When Ta12RhAuSb2 (space group #25) (+0.8% equibiaxial strain in (001)) is calculated with MS-B86bl, the average DOS within approximately ±0.4 eV of the Fermi level is 0.819 states/eV per atom. We ran DFT (r2SCAN) on the Ba 3d core level of BaGaSn (space group P63/mmc) (reference: barium, in space group 229) and found that its Fermi-level-referenced binding energy (BE) is 779.94 eV, its chemical shift of the core level is -0.56 eV, its initial-state contribution to the binding energy shift is -0.93 eV and its screening contribution to ΔE_B is 0.37 eV. We ran DFT (r2SCAN) on Ba4Sr8Ca (space group #166) and found that its n(Ba 5p) per atom summed over filled states is 6.0 and its barycentre of the filled part of the Ba 5p band referenced to the Fermi energy is -14.66 eV. We ran r2SCAN+rVV10 on silicon calcium titanium boron oxide glass (Ca/(Si+Ca+Ti+B) = 0.16, Ti/(Si+Ca+Ti+B) = 0.15, B/(Si+Ca+Ti+B) = 0.11) (remark: a learned potential made the glass; the cells have voids) and found that its electronic dielectric constant ε_el is 2.60 and its static relative permittivity is 6.54. We ran r2SCAN+U on gillardite (Cu3Ni(OH)6Cl2) and found that its V_zz(H) is 3.73 ×10²¹ V/m², its electric field gradient asymmetry η at the hydrogen nucleus is 0.03, its absolute value of eQV_zz/h at the hydrogen nucleus is 0.258 MHz, its position of the highest-frequency peak in the hydrogen NQR spectrum is 0.195 MHz, its V_zz(Cl) is 2.23 ×10²¹ V/m² and its electric field gradient asymmetry η at the chlorine nucleus is 0.07. We ran DFT (r2SCAN) on Ba2RuOF6 (space group #9) (remark: may be too low, without LO-TO splitting) and found that its maximum phonon frequency is 859 cm⁻¹. We ran DFT (r2SCAN) on CdHg2In3Sb3O3 (space group #8) and found that its effective mass of electrons is 0.11 m_0. We ran hybrid DFT (HSE06) on Cs2KLaCl6 (space group P21/c) and found that its theoretical band gap is 6.8 eV.